Calculated properties

crystal; space group; method; real part of the relative permittivity at 633 nm; Im(ε) at 633 nm
tetragonal Ta-Nb-Sn compound TaNb2Sn; P42/mmc; DFT-r2SCAN; 1.9; 25
tetragonal Zr-Au compound ZrAu; P4/mmm; DFT-r2SCAN; -6.1; 9.5
tetragonal CaIr4Ge2 (calcium iridium germanide); P42/mnm; DFT-r2SCAN; 8.6; 24
tetragonal La-Mg-In compound LaMg2In2; P4/nmm; DFT-r2SCAN; -1.6; 22
La3AlO; Pm-3m; r²SCAN+rVV10; -12; 22
Sc2Al; I4/mmm; DFT-r2SCAN; -8.0; 15
tetragonal Sc-Ti-Rh compound Sc3TiRh4; P4/mmm; DFT-r2SCAN; -2.3; 12
rhombohedral Lu-Au-Al compound LuAu3Al7; R-3c; DFT-r2SCAN; 10; 34